Calculated properties

O<sub>4</sub>PdRu<sub>2</sub> [P-1] was studied in r2SCAN, where its cell volume V equals 82.53 Å³ and its number of formula units Z equals 1. Within r2SCAN, SrPtGe2 [Cmcm] is found to have a cell volume V (Z = 4) of 347.5 Å³ and a volume per atom of 21.72 Å³. Within HSEsol, AgGaMg<sub>2</sub>Te<sub>4</sub> [I-42m] is found to have a cell volume V (16 atoms) of 502.1 Å³ and a volume per atom of 31.38 Å³. Within HSE06, N<sub>6</sub>ScY<sub>5</sub> [C2/m] is found to have a cell volume V (Z = 2) of 335.9 Å³. Within PBEsol, BaO<sub>5</sub>Sr<sub>4</sub> [C2/m] is found to have a cell volume V of 353.1 Å³, a number of formula units Z of 2 and a volume per atom of 17.66 Å³. Within r2SCAN, Ti3TlC [Pm-3m] is found to have a cell volume V of 76.24 Å³, a number of atoms in the cell of 5 and a volume per atom of 15.25 Å³. Ge<sub>2</sub>Nb [Pnma] was studied in MACE-MPA-0 (machine-learned potential), where its cell volume V (12 atoms) equals 206.6 Å³. Within SevenNet-l3i5 (machine-learned potential), Sr2ScReO6 [Fm-3m] is found to have a cell volume V of 531.5 Å³ and a number of formula units Z of 4. Cd<sub>7</sub>Hg<sub>8</sub>O<sub>16</sub>Pd [C2/m] was studied in HSE06, where its cell volume V equals 1023 Å³, its number of atoms in the cell equals 64 and its volume per atom equals 15.99 Å³. Within MACE-MPA-0 (machine-learned potential), BiVO4 [Pbcn] is found to have a cell volume V (24 atoms) of 329.8 Å³. Within PBEsol, AsK<sub>3</sub>S<sub>4</sub> [I-42m] is found to have a cell volume V of 555.8 Å³ and a number of atoms in the cell of 16. Within HISS+SOC, AlBa<sub>3</sub>Sn<sub>2</sub>Zn [Imm2] is found to have a cell volume V of 498.6 Å³ and a number of formula units Z of 2. Within r2SCAN, NiPdSn<sub>2</sub>Ti<sub>2</sub> [Pm] is found to have a cell volume V (24 atoms) of 441.1 Å³ and a volume per atom of 18.38 Å³. ordered Hf<sub>0.75</sub>Zr<sub>0.25</sub>O<sub>2</sub> [P-42m] was studied in LDA, where its cell volume V (12 atoms) equals 127.2 Å³. Within WC, PdSi<sub>2</sub>Ti [P2<sub>1</sub>/m] is found to have a cell volume V of 118.6 Å³ and a number of atoms in the cell of 8. Ti2NbCo9 [Cmmm] was studied in PBEsol, where its cell volume V (Z = 2) equals 266.8 Å³ and its volume per atom equals 11.12 Å³. Within PET-MAD-S 1.6 (machine-learned potential), O<sub>5</sub>WZr [I4mm] is found to have a cell volume V (Z = 2) of 271.2 Å³. Within r2SCAN, YTa7O19 [P-6c2] is found to have a cell volume V of 664.7 Å³, a number of atoms in the cell of 54 and a volume per atom of 12.31 Å³. Rh2CdGe [P4/mmm] was studied in r2SCAN, where its cell volume V (Z = 1) equals 60.32 Å³ and its volume per atom equals 15.08 Å³. Ge<sub>2</sub>MoNb<sub>3</sub>Si<sub>2</sub> [Pmm2] was studied in LDA, where its cell volume V equals 124.6 Å³, its number of atoms in the cell equals 8 and its volume per atom equals 15.58 Å³. Within PBEsol, KO<sub>3</sub>Os [Pm-3m] is found to have a cell volume V of 57.98 Å³ and a number of formula units Z of 1. Within r2SCAN+U, Cs<sub>7</sub>F<sub>11</sub>Mn<sub>2</sub> [I4/mmm] is found to have a cell volume V of 878.4 Å³ and a number of atoms in the cell of 40. CdRhBr6 [R-3] was studied in r2SCAN, where its cell volume V (hexagonal axes) equals 644.7 Å³ and its number of atoms in the cell equals 24. Within r2SCAN, BaPd<sub>2</sub>Sn [Pmmn] is found to have a cell volume V (8 atoms) of 207.9 Å³ and a volume per atom of 25.99 Å³.